Simulation summary

Task: estimate the r²SCAN result for AgNi3Si6 (R-3m).
Answer: conventional cell volume (hexagonal axes) 414.3 Å³ and number of atoms in the cell 30

Q: What does PBEsol give for B3 magnesium telluride?
A: The conventional cell volume is 266.9 Å³ and the number of atoms in the cell is 8.